Calculated properties

## NbCo2B (P2_1/c), (010) slab, terminated by 2 Co over NbB
r2SCAN results
magnetic moment within the atomic spheres of the uppermost Co atoms: 1.48 μB

## Cr2P (P-62m), (10-10) surface, ending in Cr over P
r2SCAN results
magnetic moment within the atomic spheres of the uppermost Cr atoms: 3.15 μB

## MnSiO3 (C2/c), (010) slab, terminated by MnO2 over Mn
r2SCAN+U results
magnetic moment within the atomic spheres of the uppermost Mn atoms: 3.90 μB

## ZrCrP (Pnma), (001) slab, terminated by Zr over P
r2SCAN results
magnetic moment within the atomic spheres of the uppermost Cr atoms: 3.14 μB

## InGaVF6 (P312), (0001) slab, terminated by a half layer of In over 3 F
r2SCAN+U results
magnetic moment within the atomic spheres of the uppermost V atoms: 2.27 μB